## B5SbAs4 in R3m, No. 160
PET-OMat-S (machine-learned potential) results
cell volume (hexagonal axes): 446.0 Å³
number of formula units Z: 3